formula & symmetry & method & unit cell volume (Z = 2) [Å³] \\
\hline
hexagonal Ta$_2$Os$_3$Ir$_3$ & P6$_3$/mmc & r²SCAN & 237.4 \\